Calculated properties

| crystal | symmetry | functional | remark | result |
|---|---|---|---|---|
| Sc<sub>2</sub>HfIr<sub>2</sub>Au<sub>2</sub> | I4/mmm, No. 139 | DFT-r2SCAN | - | density 14.14 g/cm³; cohesive energy 6.01 eV/atom; states at Fermi level 0.365 per eV per atom |
| GaAs–Zn<sub>0.6875</sub>Hg<sub>0.3125</sub>S heterointerface (substrate: GaAs(110)) | - | HSE06+SOC | this method failed a lab check: barrier for electrons | electron barrier from the first layer into the second -0.504 eV |
| Li<sub>15</sub>Ta<sub>16</sub>O<sub>48</sub> | R3, No. 146 | DFT-r2SCAN | - | states at the Fermi level 0.17 per eV per atom |
| TiCuAu<sub>4</sub> | Pmmm, No. 47 | DFT-r2SCAN | - | volume 16.4 Å³/atom |